Calculated properties

* Sc-Ir-Al compound Sc2IrAl (P4/mmm, tetragonal): r2SCAN energy above the convex hull 80 meV per atom, cohesive energy 5.50 eV atom⁻¹, density of states at the Fermi energy 0.51 per eV per atom, bare linear specific-heat coefficient γb 4.84 mJ/(mol K²), density 7.18 g cm⁻³, spin-orbit-corrected formation energy per atom -0.794 eV atom⁻¹
* Ag-Au-Bi compound Ag4Au5Bi (P4/mmm, tetragonal): r2SCAN energy above the convex hull 62 meV per atom, cohesive energy 3.09 eV atom⁻¹, density of states at the Fermi energy 0.28 per eV per atom, bare linear specific-heat coefficient γb 6.6 mJ/(mol K²), density 14.36 g cm⁻³, spin-orbit-corrected formation energy per atom 0.014 eV atom⁻¹
* Mg5Pt6Sn (Cmmm): r2SCAN energy above the convex hull 23 meV per atom, cohesive energy 4.66 eV atom⁻¹, density of states at the Fermi energy 0.21 per eV per atom, bare linear specific-heat coefficient γb 5.9 mJ/(mol K²), density 12.31 g cm⁻³, spin-orbit-corrected formation energy per atom -0.800 eV atom⁻¹
* Au-Ni-Sn compound Au2NiSn (P4/mmm, tetragonal): PBEsol+DMFT electronic specific-heat coefficient γ 7.188 mJ/(mol K²)
* zirconium manganese palladium phosphide (Zr4MnPdP2) (Pm, monoclinic): PBEsol+DMFT electronic specific-heat coefficient γ 33.136 mJ/(mol K²)
* Ca-Sc-Zn compound Ca4ScZn5 (P4/mmm, tetragonal): r2SCAN energy above the convex hull 29 meV per atom, cohesive energy 2.23 eV atom⁻¹, density of states at the Fermi energy 0.62 per eV per atom, bare linear specific-heat coefficient γb 14.7 mJ/(mol K²), density 3.84 g cm⁻³
* Bi4GeTe7 (P-3m1, trigonal): r2SCAN+rVV10, harmonic upper bound over lower bound of the lowest forbidden phonon frequency range (DFT-r2SCAN, 1 if there is none) 1, r2SCAN zero-point vibrational energy 15.5 meV per atom, r2SCAN vibrational entropy at 298 K 599 J/(mol K); vs experimental value: standard entropy = 611 J/(mol K) (298 K, EMF)
* yttrium copper germanide (Y3Cu2Ge4) (C2/m, monoclinic): r2SCAN energy above the convex hull 0.0 meV per atom, cohesive energy 4.73 eV atom⁻¹, density of states at the Fermi energy 0.38 per eV per atom, bare linear specific-heat coefficient γb 8.10 mJ/(mol K²), density 6.42 g cm⁻³
* Ti2Ge3 (Cmce): PBEsol+DMFT at 600 K with a fixed double counting magnetic-ion contribution to the states at the poorer edge of the DMFT gap (0 if there is no gap or a wide band sets it) 0.00 %, electronic heat capacity coefficient by DMFT 7.05 mJ/(mol K²)
* lanthanum zirconium cobalt germanide (LaZrCo2Ge2) (P-3m1, trigonal): PBEsol+DMFT electronic specific-heat coefficient γ 13.080 mJ/(mol K²)
* CaMg4Pd2 (P42/mnm): r2SCAN energy above the convex hull 29 meV per atom, cohesive energy 2.92 eV atom⁻¹, density of states at the Fermi energy 0.43 per eV per atom, bare linear specific-heat coefficient γb 7.07 mJ/(mol K²), density 3.95 g cm⁻³
* BaB2S4 (Cc, monoclinic): r2SCAN+rVV10, harmonic upper bound over lower bound of the lowest forbidden phonon frequency range (DFT-r2SCAN, 1 if there is none) 1.07, r2SCAN zero-point vibrational energy 64.6 meV per atom, r2SCAN vibrational entropy at 298 K 170.1 J/(mol K)
* Ga2MgGeN4 (I-42m, tetragonal): r2SCAN heat capacity at 50 K and constant volume 12.0 J/(mol K), heat capacity at 100 K and constant volume 45.6 J/(mol K), heat capacity at 200 K and constant volume 100.8 J/(mol K), heat capacity at 298 K and constant volume 137.6 J/(mol K), heat capacity at 600 K and constant volume 179.2 J/(mol K), heat capacity at 1000 K and constant volume 192.0 J/(mol K)
* Sn2HfSiO8 (C2/m): PBEsol lowest optical-branch frequency at the BZ center (negative for an imaginary mode) 62.90 1/cm, average high-frequency dielectric constant 4.398, average linear CTE at 300 K 2.895 ppm/°C, Gruneisen gamma at 300 K 0.668, constant-pressure heat capacity at 300 K 217.1 J/(mol K), third-law entropy at 298.15 K 203.5 J/(mol K)
* Sr2Ba2NaSiS4 (I-4, tetragonal): r2SCAN, harmonic, at constant volume lattice specific heat at 298 K in the harmonic approximation (r2SCAN) 236 J/(mol K)
* Ir3Ge7 (Im-3m): r2SCAN, quasi-harmonic to first order, at constant pressure, with the electrons' part, if any r2SCAN isobaric heat capacity at 300 K 240 J/(mol K)
* Ca3SiN (Pm-3m, cubic): r2SCAN energy above the convex hull 78 meV per atom, cohesive energy 3.89 eV atom⁻¹, density of states at the Fermi energy 0.58 per eV per atom, bare linear specific-heat coefficient γb 6.85 mJ/(mol K²), density 2.46 g cm⁻³
* CoSn2: r2SCAN relative volume of formation -17.8 %, heat of formation (ΔH_form) 7.44 kJ/mol, formation energy relative to competing phases 9.9 kJ/mol
* Ti-Co-Al compound TiCo4Al3 (I4/mmm, tetragonal): PBEsol+DMFT electronic specific-heat coefficient γ 26.344 mJ/(mol K²)
* ytterbium americium tantalum oxide (Yb2AmTaO6) (P2_1/c, monoclinic): r2SCAN energy above the convex hull 90 meV per atom, cohesive energy 6.41 eV atom⁻¹, density of states at the Fermi energy 0.86 per eV per atom, bare linear specific-heat coefficient γb 20.2 mJ/(mol K²), density 10.49 g cm⁻³, spin-orbit-corrected formation energy per atom -3.285 eV atom⁻¹
* Sc-Ru-Ga compound Sc3RuGa2 (P4/mmm, tetragonal): r2SCAN energy above the convex hull 0.0 meV per atom, cohesive energy 4.71 eV atom⁻¹, density of states at the Fermi energy 0.40 per eV per atom, bare linear specific-heat coefficient γb 5.70 mJ/(mol K²), density 5.82 g cm⁻³
* Ti-Ta-Sn compound Ti5TaSn2 (P-4m2, tetragonal): r2SCAN energy above the convex hull 36 meV per atom, cohesive energy 5.02 eV atom⁻¹, density of states at the Fermi energy 1.00 per eV per atom, bare linear specific-heat coefficient γb 18.88 mJ/(mol K²), density 7.50 g cm⁻³, spin-orbit-corrected formation energy per atom -0.286 eV atom⁻¹
* Mn2TaGe (I4/mmm): r2SCAN energy above the convex hull 171 meV per atom, cohesive energy 4.65 eV atom⁻¹, density of states at the Fermi energy 0.61 per eV per atom, bare linear specific-heat coefficient γb 5.76 mJ/(mol K²), density 10.08 g cm⁻³, spin-orbit-corrected formation energy per atom -0.080 eV atom⁻¹
* Y-Zr-Zn compound YZr2Zn (Immm, orthorhombic): r2SCAN energy above the convex hull 67 meV per atom, cohesive energy 4.37 eV atom⁻¹, density of states at the Fermi energy 0.72 per eV per atom, bare linear specific-heat coefficient γb 6.76 mJ/(mol K²), density 6.07 g cm⁻³